First-principles data

Formula  Space group  Theory  Result
Pd2 Ta1 W1  P4mm, no. 99  DFT-r2SCAN  unit cell volume 63.44 Å³; number of formula units Z 1
Ni3 Pd1 Si8  Cmmm, no. 65  SevenNet-0 (machine-learned potential)  unit cell volume (24 atoms) 337.6 Å³
As2 Ba2 Cu1 Li1  Amm2, no. 38  DFT-HSE06  unit cell volume 731.5 Å³; number of atoms in the cell 24
Mo2 Nb3 W2  R-3m, no. 166  SG4  unit cell volume (hexagonal axes) 341.1 Å³; number of atoms in the cell 21
Cu2 Ge1 S3  Imm2, no. 44  PET-OMat-S (machine-learned potential)  unit cell volume (Z = 2) 225.9 Å³
perovskite Mn2FeSbO6  -  r2SCAN+U  unit cell volume (20 atoms) 216.6 Å³
Cu1 Te4 V2  C2/m, no. 12  HSE12  unit cell volume (Z = 2) 337.9 Å³
S1 V1  Cmcm, no. 63  DFT-PBEsol  unit cell volume 103.1 Å³; number of atoms in the cell 8; volume per atom 12.89 Å³
Ho2NiAgSb2  P-4m2  DFT-PBEsol  unit cell volume 132.8 Å³; number of atoms in the cell 6
Ag2CdHgAs2S6  P1  DFT-r2SCAN  unit cell volume 271.6 Å³; number of atoms in the cell 12; volume per atom 22.63 Å³
NiAg3In2  P-3m1  AM05  unit cell volume (6 atoms) 101.5 Å³
Hf2 Mn1 O6 Zn1  R3, no. 146  PET-OMat-S (machine-learned potential)  unit cell volume (hexagonal axes) 365.6 Å³; number of atoms in the cell 30
TlAlO2  R32  r2SCAN+rVV10  unit cell volume (hexagonal axes, 24 atoms) 351.4 Å³
C2 Si1 Zr1  Pmm2, no. 25  DFT-r2SCAN  unit cell volume (4 atoms) 50.47 Å³
Ni3AgMg4  Cmmm  PET-OMat-S (machine-learned potential)  unit cell volume 241.4 Å³; number of atoms in the cell 16
WC-type MoP  -  DFT-PBE  unit cell volume (2 atoms) 29.06 Å³
Cd3MgZn2O6  P31m  DFT-PBEsol  unit cell volume 166.2 Å³; number of atoms in the cell 12
Au4 Pt4 Rh1  I4/mmm, no. 139  BEEF-vdW  unit cell volume (18 atoms) 303.7 Å³
YAlC  Cmcm  r2SCAN+rVV10  unit cell volume 195.2 Å³; number of formula units Z 4; volume per atom 16.27 Å³
Rh7Al  Fm-3m  rMS-RPBEl  unit cell volume 437.2 Å³; number of formula units Z 4; volume per atom 13.66 Å³
clinopyroxene MgGeO3  C2/c, no. 15  rigid-ion Morse (force field)  unit cell volume 464.3 Å³; number of formula units Z 8
Mn3Co3B2  Amm2  DFT-r2SCAN  unit cell volume (Z = 2) 161.8 Å³; volume per atom 10.11 Å³
Cl1 I1 O5 Sr1  Cm, no. 8  DFT-r2SCAN  unit cell volume 279.2 Å³; number of formula units Z 2
Li2 S2 Se1 U1  C2/m, no. 12  DFT-r2SCAN  unit cell volume (Z = 4) 507.1 Å³; volume per atom 21.13 Å³